Computed values

Formula  Symmetry  System  Method  Remark  Result
Sn$_3$(PO$_4$)F$_3$  R3  (11$\bar{2}$0)-oriented surface, outermost layer Sn, subsurface F, from the bulk band edges  r2SCAN  -  surface ionization energy 6.52 eV
Ba$_2$MgAu  P3m1  -  PBEsol  doubtful  mean Fermi velocity 2.170 10⁵ m/s